## PtBiAs in P213
r²SCAN results
reflectance (450 nm): 59 %
reflectance (550 nm): 58 %
reflectance (633 nm): 58 %
reflectance (650 nm): 57 %